Simulation summary

formula & symmetry & method & magnetic hardness parameter √(K/(μ₀M_s²)) & theoretical limit of the magnetic energy product (BH)_max [kJ/m³] & μ₀M_spin [T] \\
\hline
rhombohedral BaCo12B6 & No. 166 & r²SCAN + spin-orbit coupling & 1.30 & 72 & 0.60 \\